Simulation summary

* tin vanadium oxide SnV₃O₉ (Cc): PBEsol+DMFT at 600 K share of the density of states projected onto magnetic ions at the poorer gap edge in dynamical mean-field theory (0 if there is no gap or a wide band sets it) 31 %
* PdAgZn6 (P-6m2): r2SCAN meta-GGA (remark: metallic, and in good metals electrons carry most of the heat) K/G 3.04, longitudinal speed of sound 4.36 km/s, transverse speed of sound 2.09 km/s, average elastic wave velocity v_m 2.35 km/s, Debye temperature T_D 288 K, glass limit of κ_lat 0.81 W m⁻¹ K⁻¹
* cerium rhodium germanide CeRh₆Ge₄ (P-6m2): r2SCAN meta-GGA 11 component of the elastic stiffness tensor in Voigt notation 295 GPa, 12 component of the elastic stiffness tensor in Voigt notation 126 GPa, 13 component of the elastic stiffness tensor in Voigt notation 147 GPa, 33 component of the elastic stiffness tensor in Voigt notation 271 GPa, 44 component of the elastic stiffness tensor in Voigt notation 89.9 GPa
* La-In-Sn compound La₁₀In₃Sn₃ (P-62m): r2SCAN meta-GGA ΔH_f -0.66 eV/atom
* KSrAsO₄·8H₂O (I4₁md), mobile electrons: r2SCAN with spin–orbit coupling (PF/τ)_max (300 K) 3.0 ×10¹⁰ W/(m K² s), (PF/τ)_max (600 K) 8.6 ×10¹⁰ W/(m K² s), (PF/τ)_max (900 K) 15 ×10¹⁰ W/(m K² s)
* AlGeTe (R-3m), bands: hse06, direction: fastest, kelvin: 300, field: 20, length: 50, height: 0.01: ensemble Monte Carlo (on r2SCAN's valleys corrected by HSE06, with an input set by hand) (remark: with an input chosen by hand) electron peak velocity v_peak 0.62 10⁷ cm/s, field required for 90% of maximum electron velocity 18 kV/cm, (v_peak − v_d(2E_peak))/v_peak for electrons 7 %, electron drift velocity v_d at E = 20 kV/cm 0.582 10⁷ cm/s, mean electron energy ⟨E⟩ (F = 20 kV/cm) 0.083 eV, electron ⟨v⟩ over the first 50 nm travelled at F = 20 kV/cm 0.57 10⁷ cm/s
* CsKZrS3 (C2/c), Ba on Cs's site: r2SCAN+rVV10 with HSE06 band edges (remark: further charges may be stable) zero-phonon line (ZPL) for hole capture at q = 0 2.25 eV, structural relaxation energy after a defect of charge 0 captures a hole 0.54 eV, ⟨ħω⟩ (h⁺ capture, initial q = 0) 31 meV, lower bound on the HR factor for hole capture at charge 0 17.3, classical hole capture barrier from the configuration coordinate diagram (initial charge 0) 1.35 eV, photoluminescence peak energy for radiative recombination of a valence-band hole with the defect in charge state 0 1.71 eV
* C₁₄H₂₆CuO₂₀S₂ (P-1): r2SCAN+rVV10 density-of-states mass of conduction electrons 14 mₑ, N_C (300 K) 1.4e+21 cm^-3, energy separation to the next conduction band of the same spin 1.64 eV, energy separation to the opposite-spin conduction band minimum 1.64 eV, m_h* 15 mₑ, hole DOS effective mass 13 mₑ
* mercury zinc sulfide Hg₂ZnS₃ (Cmc2₁), interstitial H, Δμ at the growth limit of lowest defect ΔH_f: r2SCAN with HSE06 band edges ΔH_f (E_F = E_VBM + E_g/2) 0.75 eV
* Sc₄N₂Se₃ (C2/m): r2SCAN shifted to the HSE06 gap calculated blueshift of the absorption onset from the bandgap 0.29 eV, direct absorption edge (α = 10 μm⁻¹) 3.27 eV, direct contribution to the absorption coefficient at 589 nm 0.00 per μm, ideal solar cell efficiency η (thickness L = 0.5 μm, direct absorption) 11.0 %
* cesium manganese zirconium sulfide CsMnZrS₃ (Cmcm): r2SCAN+rVV10 mean atoms-in-molecules (AIM) charge on Cs 0.81 e, mean atoms-in-molecules (AIM) charge on Mn 1.02 e, mean atoms-in-molecules (AIM) charge on Zr 1.99 e, mean atoms-in-molecules (AIM) charge on S -1.27 e
* SrTiOsO6 (C2): r2SCAN meta-GGA ⟨V_Bader⟩(Sr) 17.7 Å3, ⟨V_Bader⟩(Ti) 7.0 Å3, ⟨V_Bader⟩(Os) 10.2 Å3, ⟨V_Bader⟩(O) 14.8 Å3